r²SCAN run on Zr3Al (Pm-3m) finished: energy above hull = 0.0 meV/atom, cohesive energy = 5.47 eV/atom, states at Fermi level = 0.68 per eV per atom, unenhanced Sommerfeld coefficient = 6.44 mJ/(mol K²), density = 5.95 g/cm³; vs experiment: density 5.971 g/cm³ (X-ray density)
r²SCAN run on TiTa2C3 (Immm, #71) finished: energy above hull = 0.0 meV/atom, cohesive energy = 8.09 eV/atom, states at Fermi level = 0.29 per eV per atom, unenhanced Sommerfeld coefficient = 4.08 mJ/(mol K²), density = 11.42 g/cm³, formation energy with spin-orbit coupling = -0.844 eV/atom
r²SCAN run on LaIrCu (Imma, #74) finished: energy above hull = 53 meV/atom, cohesive energy = 5.48 eV/atom, states at Fermi level = 0.43 per eV per atom, unenhanced Sommerfeld coefficient = 3.09 mJ/(mol K²), density = 11.91 g/cm³, formation energy with spin-orbit coupling = -0.490 eV/atom
r²SCAN run on Au2Zn (Cmcm, #63) finished: energy above hull = 11 meV/atom, cohesive energy = 2.94 eV/atom, states at Fermi level = 0.23 per eV per atom, unenhanced Sommerfeld coefficient = 1.62 mJ/(mol K²), density = 15.57 g/cm³, formation energy with spin-orbit coupling = -0.176 eV/atom